At the DFT (r2SCAN) level, PdRh9Fe2 (P4/mmm) shows a largest magnetic moment from the spin density integrated over an atomic sphere of 3.37 Bohr magnetons.
At the DFT (r2SCAN) level, Mn3MoV4 (P4/mmm) shows a largest magnetic moment from the spin density integrated over an atomic sphere of 2.76 Bohr magnetons.
At the DFT (r2SCAN) level, β-Gd2B4O9 shows a largest magnetic moment from the spin density integrated over an atomic sphere of 6.88 Bohr magnetons.
According to DFT (r2SCAN), Co4Ca3As4 (I-43m) has a largest magnetic moment from the spin density integrated over an atomic sphere of 1.05 Bohr magnetons and a ΔE (lowest non-altermagnetic order minus lowest altermagnetic order) of -81 meV per magnetic atom.
According to DFT (r2SCAN), Pt5Mn2Hf (I4/mmm) has a largest magnetic moment from the spin density integrated over an atomic sphere of 3.98 Bohr magnetons.
According to DFT (r2SCAN), RuFe2MgC (P4/mmm) has a largest magnetic moment from the spin density integrated over an atomic sphere of 2.37 Bohr magnetons and a ΔE (lowest non-altermagnetic order minus lowest altermagnetic order) of -179 meV per magnetic atom.
According to DFT (r2SCAN), Mn2Pd3Pt2 (C2/m) has a largest magnetic moment from the spin density integrated over an atomic sphere of 4.10 Bohr magnetons.
According to DFT (r2SCAN), MgMn2S4 (Imma) has a largest magnetic moment from the spin density integrated over an atomic sphere of 4.28 Bohr magnetons and a ΔE (lowest non-altermagnetic order minus lowest altermagnetic order) of -25 meV per magnetic atom.
According to DFT (r2SCAN), MnRuAl12 (Amm2) has a largest magnetic moment from the spin density integrated over an atomic sphere of 1.08 Bohr magnetons.
At the r²SCAN+U level, Co2Li6O7 (P-1) shows a largest magnetic moment from the spin density integrated over an atomic sphere of 0.97 Bohr magnetons.
According to r²SCAN+U, MoVO2 (Pc) has a largest magnetic moment from the spin density integrated over an atomic sphere of 2.03 Bohr magnetons.
At the DFT (r2SCAN) level, Pd6CrTe2 (I4mm) shows a largest magnetic moment from the spin density integrated over an atomic sphere of 3.44 Bohr magnetons.
According to r²SCAN+rVV10, UY2Tl2Te6 (C2/m) has a largest magnetic moment from the spin density integrated over an atomic sphere of 2.18 Bohr magnetons.
According to r²SCAN+rVV10, Rb2Pd2NpTe4 (C2/m) has a largest magnetic moment from the spin density integrated over an atomic sphere of 3.49 Bohr magnetons.
According to DFT (r2SCAN), Zn2Pu (Fd-3m) has a largest magnetic moment from the spin density integrated over an atomic sphere of 5.19 Bohr magnetons.
According to r²SCAN+U+rVV10, C2H12Fe2N2O10P2 (P21/c) has a largest magnetic moment from the spin density integrated over an atomic sphere of 4.04 Bohr magnetons, a mean spin-splitting energy over the uppermost 1 eV of the occupied bands of 0.033 eV, a mean spin splitting ⟨ΔEs⟩ of the empty bands (lowest 1 eV) of 0.007 eV and a ΔE (lowest non-altermagnetic order minus lowest altermagnetic order) of 0.0 meV per magnetic atom.
At the DFT (r2SCAN) level, Gd5O10Se2Br3 (C2/m) shows a largest magnetic moment from the spin density integrated over an atomic sphere of 6.87 Bohr magnetons.
According to r²SCAN+rVV10, Cs2Tl2IrO4 (C2/m) has a largest magnetic moment from the spin density integrated over an atomic sphere of 1.12 Bohr magnetons.
At the DFT (r2SCAN) level, RuCo2HfB (P4/mmm) shows a largest magnetic moment from the spin density integrated over an atomic sphere of 0.92 Bohr magnetons.
At the r²SCAN+U level, MnMgO2 (Fd-3m) shows a largest magnetic moment from the spin density integrated over an atomic sphere of 4.24 Bohr magnetons and a ΔE (lowest non-altermagnetic order minus lowest altermagnetic order) of -2.5 meV per magnetic atom.
At the r²SCAN+U level, Ba3CrTi2O9 (C2/m) shows a largest magnetic moment from the spin density integrated over an atomic sphere of 1.72 Bohr magnetons.
At the r²SCAN+U level, FeAlF5 (Immm) shows a largest magnetic moment from the spin density integrated over an atomic sphere of 3.42 Bohr magnetons.
According to r²SCAN+U+rVV10, In2MnBr4 (Fddd) has a largest magnetic moment from the spin density integrated over an atomic sphere of 4.40 Bohr magnetons.
At the DFT (r2SCAN) level, In2NbTi2 (C2/m) shows a largest magnetic moment from the spin density integrated over an atomic sphere of 0.56 Bohr magnetons.